- La3YO6 in Ia-3, Mg on La's site: r2SCAN with HSE06 band edges zero-phonon line (ZPL) for electron capture at q = 0 3.44 eV, reorganization energy for electron capture by the q = 0 defect 1.30 eV, average phonon energy for electron capture in charge state 0 52 meV, lower bound on the HR factor for electron capture at charge 0 25.2, classical nonradiative multiphonon (NMP) barrier for electron capture in charge state 0 0.87 eV, Eem (radiative e⁻ capture, initial charge 0) 2.13 eV
- Ba3SrZn2W2O12 in R3m, N on O's site, site 9b at 0.17 0.83 0.08: r2SCAN with HSE06 band edges zero-phonon line (ZPL) for electron capture at q = 0 2.87 eV, reorganization energy for electron capture by the q = 0 defect 1.52 eV, average phonon energy for electron capture in charge state 0 50 meV, lower bound on the HR factor for electron capture at charge 0 30.5, classical nonradiative multiphonon (NMP) barrier for electron capture in charge state 0 0.30 eV, Eem (radiative e⁻ capture, initial charge 0) 1.34 eV
- rubidium copper vanadium sulfide RbCu2VS4 in Ama2, Va_S, site 4b at 0.25 0.3 0.51: r2SCAN with HSE06 band edges (remark: further charges may be stable) ZPL (h⁺ capture at q = 0) 1.17 eV, relaxation energy for hole capture in charge state 0 0.42 eV, avg. phonon energy (h⁺ capture at q = 0) 19 meV, lower bound on the Huang–Rhys factor S for hole capture in charge state 0 22.5, ΔEb (classical, nonradiative hole capture, q = 0) 0.34 eV, luminescence band maximum for radiative capture of a hole by the defect with charge 0 0.75 eV
- calcium tantalum oxide Ca2Ta2O7 in C2/m, O_i: r2SCAN with HSE06 band edges zero-phonon line (ZPL) for electron capture at q = 0 3.16 eV, classical nonradiative multiphonon (NMP) barrier for electron capture in charge state 0 0.00 eV
- tantalum tungsten oxide Ta2W2O11 in R-3m, Va_O, site 18h at 0.16 0.84 0.08: r2SCAN+rVV10 with HSE06 band edges (remark: further charges may be stable) ZPL (h⁺ capture at q = 0) 3.19 eV, relaxation energy for hole capture in charge state 0 1.27 eV, avg. phonon energy (h⁺ capture at q = 0) 48 meV, ΔEb (classical, nonradiative hole capture, q = 0) 0.73 eV, luminescence band maximum for radiative capture of a hole by the defect with charge 0 1.93 eV, PL FWHM (300 K, hole capture, initial charge 0) 0.68 eV
- RbGaCr2O8 in C2/m, Cr vacancy: r2SCAN with HSE06 band edges zero-phonon line (ZPL) for electron capture at q = +2 2.72 eV, reorganization energy for electron capture by the q = +2 defect 1.02 eV, Eem (radiative e⁻ capture, initial charge +2) 1.69 eV
- Si2(CN2)N2 in Aea2, Cu_C: r2SCAN with HSE06 band edges zero-phonon line (ZPL) for electron capture at q = 0 3.59 eV, average phonon energy for electron capture in charge state 0 67 meV, FWHM at 300 K of the luminescence from electron capture by a centre of charge 0 0.64 eV
- ZnTa2O6 in P42/mnm, O vacancy, site 4f at 0.31 0.31 0: r2SCAN with HSE06 band edges (remark: further charges may be stable) ZPL (h⁺ capture at q = 0) 2.95 eV, relaxation energy for hole capture in charge state 0 1.52 eV, avg. phonon energy (h⁺ capture at q = 0) 39 meV, lower bound on the Huang–Rhys factor S for hole capture in charge state 0 39.1, ΔEb (classical, nonradiative hole capture, q = 0) 0.34 eV, luminescence band maximum for radiative capture of a hole by the defect with charge 0 1.43 eV
- paraguanajuatite (Bi2Se3), Se_Bi: r2SCAN+rVV10 with HSE06 band edges (remark: further charges may be stable) ZPL (h⁺ capture at q = 0) 0.43 eV, relaxation energy for hole capture in charge state 0 0.41 eV, avg. phonon energy (h⁺ capture at q = 0) 8 meV, lower bound on the Huang–Rhys factor S for hole capture in charge state 0 52.1, ΔEb (classical, nonradiative hole capture, q = 0) 0.00 eV
- gamma-Mg2GeO4, Va_O: r2SCAN with HSE06 band edges (remark: further charges may be stable) zero-phonon line (ZPL) for electron capture at q = +1 2.67 eV
- AuAsOS in P21, Va_O, site 2a at 0.08 -0.08 0.47: r2SCAN with HSE06 band edges (remark: further charges may be stable) zero-phonon line (ZPL) for electron capture at q = +1 2.22 eV, reorganization energy for electron capture by the q = +1 defect 0.32 eV, average phonon energy for electron capture in charge state +1 51 meV, classical nonradiative multiphonon (NMP) barrier for electron capture in charge state +1 2.79 eV, Eem (radiative e⁻ capture, initial charge +1) 1.90 eV, FWHM at 300 K of the luminescence from electron capture by a centre of charge +1 0.35 eV
- SrSF in Cmce, H_i: r2SCAN with HSE06 band edges zero-phonon line (ZPL) for electron capture at q = 0 2.03 eV, reorganization energy for electron capture by the q = 0 defect 0.55 eV, average phonon energy for electron capture in charge state 0 33 meV, lower bound on the HR factor for electron capture at charge 0 16.5, classical nonradiative multiphonon (NMP) barrier for electron capture in charge state 0 0.98 eV, Eem (radiative e⁻ capture, initial charge 0) 1.48 eV